Computed values

At the r2SCAN level, tetragonal U2PbO2 [#139] shows a bulk modulus of 74 GPa.
At the PBEsol level, tetragonal ZnKSb [#129] shows a bulk modulus of 26 GPa.
At the r2SCAN level, tetragonal Al3Cu2Fe [#123] shows a bulk modulus of 135 GPa.
According to r²SCAN+U+rVV10, Fe3Sb7O14Br2 [R3] has a bulk modulus of 39 GPa.
At the r2SCAN level, monoclinic Zr2OS3 [#12] shows a bulk modulus of 60 GPa.
According to r2SCAN, orthorhombic SnZn3Sr2 [#69] has a bulk modulus of 39 GPa.
According to rVV10, rhombohedral Mo3S5Se [#146] has a bulk modulus of 46 GPa.
At the r²SCAN+rVV10 level, monoclinic Ag2Ba2TeSe2 [#12] shows a bulk modulus of 40 GPa.